Calculated properties

r²SCAN+rVV10 run on La6FeBi2 (Fm-3m) finished: L* value = 77, CIELAB a* = -6, b* value = 7, chroma C* = 9
DFT-r2SCAN run on ZrSe (P6₃/mmc) finished: L* value = 76, CIELAB a* = -2, b* value = 4, chroma C* = 4